- GaZn₂LiO₄ [I4̄2m, no. 121]: HSE06 mean atomic volume 11.4 A^3/atom